First-principles data

compound  symmetry  theory  magnetic moment [μB/formula unit]
HgSnS3  P21/m  HSE06+D3  0.00